Simulation summary

With a learned potential, on a structure that it relaxed and DFT didn't, we obtain for CoTa₈Si₃ [P4/mcc] (partner: Cu(111), face: (1 0 0)) a work of adhesion to Cu(111) by a learned potential, on a structure that it relaxed and DFT didn't of 4.43 J/m² and a wetting ratio with Cu(111) by a learned potential, on a structure that it relaxed and DFT didn't of 1.24.